Computed values

| Formula | Space group | Functional | Result |
|---|---|---|---|
| CHfNZr | #51 | DFT (r2SCAN) | E_form -1.39 eV per atom |
| Al3Ni2Rh | #123 | DFT (r2SCAN) | elastic stiffness constant C11 279 GPa; elastic stiffness constant C12 131 GPa; elastic stiffness constant C13 158 GPa; elastic stiffness constant C33 244 GPa; elastic stiffness constant C44 130 GPa; elastic stiffness constant C66 127 GPa |